According to PET-OMAD-S (machine-learned potential), rhombohedral TiMo2Si2C5 (space group #160) has a volume of the unit cell (hexagonal axes, Z = 3) of 350.8 Å³. At the r2SCAN+rVV10 level, triclinic C10H12CuN4O6S2 (space group #2) shows a volume of the unit cell of 703.5 Å³ and a number of formula units Z of 2. According to r²SCAN, triclinic CaTi5Ag (space group #1) has a volume of the unit cell (21 atoms) of 412.4 Å³. According to EAM (force field), orthorhombic FePd2 (space group #62) has a volume of the unit cell (12 atoms) of 165.3 Å³ and a volume per atom of 13.77 Å³.